Task: estimate the r2SCAN meta-GGA result for YbRhGe (space group No. 62).
Answer: elastic constant (C44) 56.5 GPa, elastic constant (C55) 47.3 GPa and elastic constant (C66) 58.9 GPa

Q: What does r2SCAN meta-GGA give for Zr2Co2Ge2C (space group No. 12)?
A: The elastic constant (C44) is 129 GPa, the elastic constant (C55) is 78.2 GPa, the elastic constant (C66) is 85.4 GPa, the elastic constant (C15) is 15.3 GPa, the elastic constant (C25) is 5.6 GPa and the elastic constant (C35) is -15.4 GPa.

Task: estimate the r2SCAN meta-GGA result for ZrTiSbAs (space group No. 186).
Answer: elastic constant (C11) 171 GPa, elastic constant (C12) 72.1 GPa, elastic constant (C13) 86.5 GPa, elastic constant (C33) 183 GPa and elastic constant (C44) 107 GPa

Q: What does r2SCAN meta-GGA give for YAg3 (space group No. 59)?
A: The elastic constant (C44) is 31.9 GPa, the elastic constant (C55) is 16.8 GPa and the elastic constant (C66) is 26.0 GPa.

Q: What does r2SCAN+rVV10 give for ethylenediammonium tetrachlorocadmate (space group No. 14)?
A: The elastic constant (C11) is 38.6 GPa, the elastic constant (C12) is 26.5 GPa, the elastic constant (C13) is 22.8 GPa, the elastic constant (C22) is 40.0 GPa, the elastic constant (C23) is 23.0 GPa and the elastic constant (C33) is 39.5 GPa.

Task: estimate the r2SCAN meta-GGA result for PdV3S6 (space group No. 2).
Answer: elastic constant (C24) -16.0 GPa, elastic constant (C25) -8.9 GPa, elastic constant (C26) -4.2 GPa, elastic constant (C34) -10.7 GPa, elastic constant (C35) -9.8 GPa and elastic constant (C36) -0.3 GPa

Q: What does r2SCAN+U give for CuFeF6 (space group R-3)?
A: The elastic constant (C15) is -0.6 GPa.

Q: What does r2SCAN meta-GGA give for Ba2PtH6 (space group No. 64)?
A: The elastic constant (C11) is 60.6 GPa, the elastic constant (C12) is 25.7 GPa, the elastic constant (C13) is 25.7 GPa, the elastic constant (C22) is 63.2 GPa, the elastic constant (C23) is 30.8 GPa and the elastic constant (C33) is 63.2 GPa.

Task: estimate the r2SCAN+rVV10 result for In2GeSe (space group No. 122).
Answer: elastic constant (C11) 66.7 GPa, elastic constant (C12) 43.2 GPa, elastic constant (C13) 40.9 GPa, elastic constant (C33) 72.4 GPa, elastic constant (C44) 29.0 GPa and elastic constant (C66) 31.3 GPa

Task: estimate the r2SCAN+rVV10 result for CaMg5(CO3)(PO4)3(OH) (space group No. 2).
Answer: elastic constant (C45) 7.5 GPa, elastic constant (C46) -1.8 GPa and elastic constant (C56) -0.8 GPa

Q: What does r2SCAN meta-GGA give for PtGeS (space group No. 29)?
A: The elastic constant (C44) is 70.7 GPa, the elastic constant (C55) is 69.9 GPa and the elastic constant (C66) is 71.6 GPa.

Task: estimate the r2SCAN meta-GGA result for Ni2PtCu2Ga2 (space group No. 12).
Answer: elastic constant (C11) 263 GPa, elastic constant (C12) 156 GPa, elastic constant (C13) 137 GPa, elastic constant (C22) 226 GPa, elastic constant (C23) 155 GPa and elastic constant (C33) 221 GPa

Task: estimate the r2SCAN+rVV10 result for AuSbS2 (space group No. 15).
Answer: elastic constant (C44) 11.3 GPa, elastic constant (C55) 18.1 GPa, elastic constant (C66) 16.7 GPa, elastic constant (C15) -9.9 GPa, elastic constant (C25) -7.8 GPa and elastic constant (C35) 2.4 GPa

Task: estimate the r2SCAN+rVV10 result for Mn2Se3S (space group No. 6).
Answer: elastic constant (C11) 117 GPa, elastic constant (C12) 26.6 GPa, elastic constant (C13) 22.4 GPa, elastic constant (C22) 114 GPa, elastic constant (C23) 23.6 GPa and elastic constant (C33) 28.2 GPa

Q: What does r2SCAN meta-GGA give for LaNiPdSi2 (space group No. 119)?
A: The elastic constant (C11) is 209 GPa, the elastic constant (C12) is 76.8 GPa, the elastic constant (C13) is 95.7 GPa, the elastic constant (C33) is 191 GPa, the elastic constant (C44) is 74.5 GPa and the elastic constant (C66) is 48.5 GPa.

Q: What does r2SCAN+rVV10 give for Rb2Cr2US6 (space group No. 12)?
A: The elastic constant (C46) is 7.8 GPa.